Computed values

- α-quartz germanium dioxide: B3LYP, of the electrons alone, at long wavelengths double refraction 0.022, refractive index n 1.663; vs experimental value: size of the birefringence = 0.04 (hexagonal), refractive index = 1.735 (quartz)
- Nd3GaO6 (Cmc2_1, orthorhombic): r2SCANh, of the electrons alone, at long wavelengths double refraction 0.029, refractive index n 1.956
- YScO3 (Ibca): PBE0, of the electrons alone, at long wavelengths double refraction 0.010, refractive index n 1.933
- Ba2Bi2O2Te3 (C2/m, monoclinic): r2SCANh, of the electrons alone, at long wavelengths double refraction 1.394, refractive index n 3.114